Computed values

B3 Ga4 P7 (Imm2) by PET-MAD-S 1.6 (machine-learned potential) => unit-cell volume (28 atoms) 451.2 Å³
Cs4 S3 Te3 (P21) by r²SCAN+rVV10 => unit-cell volume 757.6 Å³, number of formula units Z 2
Mn1 Ru2 Se5 (C2/m) by r²SCAN+rVV10 => unit-cell volume (32 atoms) 639.4 Å³
Mo1 Se1 Ta1 (P4/nmm) by rev-vdW-DF2 => unit-cell volume 109.9 Å³, number of formula units Z 2
Sn3S2Br2 (C2/m) by optB86b-vdW => unit-cell volume (Z = 2) 397.7 Å³
Pb3 S1 Te2 (I4/mmm) by PBEsol => unit-cell volume 371.7 Å³, number of atoms in the cell 12, volume per atom 30.97 Å³
Cl6 Pb1 Si1 (Fm-3m) by LDA => unit-cell volume 1002 Å³, number of formula units Z 4
Co1 Mo1 Si1 (Imma) by r2SCAN => unit-cell volume 143.8 Å³, number of formula units Z 4
Ga2 La1 Pd1 Zn1 (F222) by BEEF-vdW => unit-cell volume 407.5 Å³, number of atoms in the cell 20
Ac1 I1 La2 O4 (P4/mmm) by HSE06 => unit-cell volume (8 atoms) 174.2 Å³
Mo3BN5 (P-1) by r2SCAN => unit-cell volume (Z = 8) 837.4 Å³
B2 Ir2 Tm1 (Fddd) by PBE => unit-cell volume 580.8 Å³, number of atoms in the cell 40
O7 Pb3 V2 (I4/mmm) by r2SCAN => unit-cell volume (Z = 2) 304.3 Å³, volume per atom 12.68 Å³
Al7 Ge1 Sr2 (P4mm) by r2SCAN => unit-cell volume 220.0 Å³, number of atoms in the cell 10
Pb1 S2 Se1 Te1 Zn3 (Pm) by HSE06 => unit-cell volume 204.7 Å³, number of atoms in the cell 8
NaCl-type cerium monosulfide by r²SCAN+rVV10 => unit-cell volume 193.1 Å³, number of atoms in the cell 8
Ca1 F6 Li2 Mg1 (R3) by PBEsol => unit-cell volume (hexagonal axes) 332.3 Å³, number of atoms in the cell 30, volume per atom 11.08 Å³
β-titanium by LDA => unit-cell volume 31.79 Å³, number of atoms in the cell 2, volume per atom 15.89 Å³
As1 Bi2 Ga3 (I-4m2) by BEEF-vdW => unit-cell volume 371.2 Å³, number of formula units Z 2, volume per atom 30.93 Å³
Mg2 Te3 Zn1 (Imm2) by r²SCAN+rVV10 => unit-cell volume 379.1 Å³, number of formula units Z 2, volume per atom 31.59 Å³
Ge1 Hf1 (Fm-3m) by r2SCAN => unit-cell volume (8 atoms) 158.3 Å³
Al1 Zn3 (R-3m) by PBEsol => unit-cell volume (hexagonal axes, 12 atoms) 177.1 Å³, volume per atom 14.76 Å³
elpasolite Cs2NaLuBr6 (Fm-3m) by r²SCAN+rVV10 => unit-cell volume (Z = 4) 1376 Å³
B1 Hf2 Ir4 Os2 (Imm2) by r2SCAN => unit-cell volume 260.5 Å³, number of atoms in the cell 18
Cd1 Cu2 S2 Sn1 Te2 (Fmm2) by r2SCAN => unit-cell volume 814.8 Å³, number of formula units Z 4
Ca2 O3 Zn1 (P-3m1) by SevenNet-0+D3(BJ) (machine-learned potential) => unit-cell volume (Z = 1) 73.75 Å³
Bi2 Ge1 Se2 Te2 (R3m) by LDA => unit-cell volume (hexagonal axes, 21 atoms) 593.7 Å³, volume per atom 28.27 Å³
rock-salt indium(III) phosphide by LDA => unit-cell volume 160.2 Å³, number of formula units Z 4
GaN (P63/mmc) by optB88-vdW => unit-cell volume 64.28 Å³, number of formula units Z 2
As3 Si1 Y4 (Pm-3m) by r2SCAN => unit-cell volume 198.0 Å³, number of atoms in the cell 8
Pt1 Te1 (R-3m) by r²SCAN+rVV10 => unit-cell volume (hexagonal axes, Z = 6) 276.7 Å³
Sr5CaAl2O8F2 (Fmm2) by r2SCAN => unit-cell volume 991.4 Å³, number of atoms in the cell 72